DFT results

r2SCAN + spin-orbit coupling run on ThBrCl3 in Cmcm finished: VB spin splitting = 0.00 meV, linear spin-splitting coefficient for holes = 0.00 eV Å, conduction-band spin splitting Δ_c = 0.00 meV, spin-splitting coefficient α_CB = 0.00 eV Å
r2SCAN+rVV10 run on a-Si0.82Al0.18O0.46N0.97 (remark: a learned potential made the glass; this method failed its lab check; its conductivities tend to be low) finished: κ_AF(300 K) = 1.30 W m⁻¹ K⁻¹, thermal diffusivity at room temperature = 0.622 mm²/s
HSE06 hybrid DFT run on cubic PdPtSr2 in Fm-3m, in the unit cell of Ca2PtPd finished: calculated band-gap energy = 0.00 eV
r2SCAN, without spin-orbit coupling, over all directions run on Sr3Zr2O7 in I4/mmm finished: electron effective mass = 0.56 m0